DD-RSH-CAM run on Na₂Ta₄O₁₁ in R-3c, missing oxygen atom, Wyckoff site 36f, x = 0.03, y = 0.28, z = 0.53 (remark: further charges may be stable) finished: double donor level (+2/+1) above Ev = 5.01 eV, double donor level (+2/+1) below Ec = 1.19 eV, donor level (+1/0) above Ev = 5.31 eV, donor level (+1/0) below Ec = 0.90 eV
r²SCAN with HSE06 band edges run on BaAgSF in P4/nmm, promethium replacing silver, growth conditions giving the lowest defect formation energy finished: ΔEf(q = +2) with the Fermi energy at the VBM = -0.01 eV, ΔEf(q = 0) with the Fermi energy at the VBM = 4.28 eV
r²SCAN+rVV10 run on GaS in R-3m, at 300 K finished: v_median of heat carriers along the axis of smallest κ = 1.5 km s⁻¹, median lifetime of heat-carrying phonons along the direction of lowest thermal conductivity = 97 ps
r²SCAN run on Hf₂NiSi₂ in C2/m finished: number of electrons in occupied 5d states per Hf atom = 3.2, occupied Hf 5d band centre relative to EF = -2.68 eV, number of electrons in occupied 3d states per Ni atom = 8.9, occupied Ni 3d band centre relative to EF = -2.66 eV, number of electrons in occupied 3p states per Si atom = 3.0, occupied Si 3p band centre relative to EF = -3.90 eV
r²SCAN run on NiZnGa in P4₂/mmc, neutral antisite nickel on the gallium sublattice, 24-site supercell finished: mean radial shift ⟨Δr⟩ of the defect's first neighbours (negative if inward) = -0.123 Å, largest displacement magnitude among host-lattice atoms = 0.370 Å
r²SCAN+SOC run on ZnSnF₄ in P-1, electron carriers finished: (PF/τ)_max (600 K, abs(S) ≥ 100 μV/K) = 10 ×10¹⁰ W/(m K² s), (PF/τ)_max (900 K, abs(S) ≥ 100 μV/K) = 24 ×10¹⁰ W/(m K² s)
r²SCAN shifted to the HSE06 gap run on Cs₂BaP₄O₁₂ in I-4 finished: ordinary refractive index at 589 nm = 1.56, RI at 589 nm (along c) = 1.58
r²SCAN run on TiTa₂Ru₅B₂ in P4/mbm finished: number of electrons in occupied 2p states per B atom = 2.5, occupied B 2p band centre relative to EF = -4.66 eV
r²SCAN+rVV10 run on hexagonal Cr₂AlC (0001)/monoclinic LaTaO₄ (001) interface finished: shortest nearest-neighbor distance across the interface = 1.98 Å, interface dipole potential step ΔV = 1.68 eV
r²SCAN run on Sr₆NiAu₂ in R-3 (remark: metallic, and in good metals electrons carry most of the heat) finished: Pugh's ratio B/G = 1.97, longitudinal wave speed cL = 2.53 km s⁻¹, vt = 1.39 km s⁻¹, average speed of sound = 1.55 km s⁻¹, ΘD = 135 K, minimal lattice thermal conductivity (k_min) = 0.25 W m-1 K-1
r²SCAN run on La₃BiO₂ in I4/mmm finished: plasma energy ħω_p = 3.48 eV, root-mean-square Fermi velocity = 4.20 ×10⁵ m/s, ρ0 × λ = 18.1 ×10⁻¹⁶ Ω m², smallest principal plasma frequency = 2.28 eV, ħω_p (max) = 3.94 eV, ρ × λ (best axis) = 14.6 ×10⁻¹⁶ Ω m²
r²SCAN+DMFT at 600 K with a fixed double counting run on Fe₆Al₂B in Fm-3m, double counting: fixed, bands: r2scan, kelvin: 600 finished: magnetic-ion PDOS normalized to the total DOS at the poorer DMFT gap edge (0 when the gap is absent or determined by a wide band) = 0.00 %
r²SCAN+rVV10 run on CuPO₄ in Cc finished: convex hull distance ΔE_hull = 120 meV/atom, atomization energy per atom = 4.76 eV atom⁻¹, ρ = 3.85 g/cc
PBEsol run on Sr₂TiTaO₆ in Fm-3m, neutral antisite strontium on the titanium sublattice, 40-site supercell finished: D(E) averaged from about 0.4 eV below to about 0.4 eV above EF = 0.113 states/eV per atom
r²SCAN run on YMg₄S₅ in I4/mmm finished: plasma energy ħω_p = 2.94 eV, root-mean-square Fermi velocity = 6.31 ×10⁵ m/s, ρ0 × λ = 39.6 ×10⁻¹⁶ Ω m², smallest principal plasma frequency = 0.55 eV, ħω_p (max) = 3.58 eV, ρ × λ (best axis) = 26.8 ×10⁻¹⁶ Ω m²
r²SCAN+rVV10 run on C₁₀H₅F₄MnO₂ in P-1 finished: electron effective mass for density of states calculations = 6.8 m_0, effective density of states in the conduction band at 300 K = 4.4e+20 cm⁻³, energy separation between the two lowest conduction bands = 0.01 eV, hole effective mass = 24 m_0, effective hole mass for density of states calculations = 17 m_0, effective density of states in the valence band at 300 K = 1.8e+21 cm⁻³